Calculated properties

crystal  space group  theory  remark  energy width of the spin-wave spectrum [meV]
trigonal MoPaScO6  P-31c, No. 163  r2SCAN meta-GGA  -  23
tetragonal CoYGeH  P4/nmm, No. 129  r2SCAN meta-GGA  The state that began with all its spins parallel has lost its moments, and lies 8.0 meV per spin above this order in r2SCAN, which is far less than parallel spins do in the model. So its spins don't follow the model, and none of these values can be relied on  230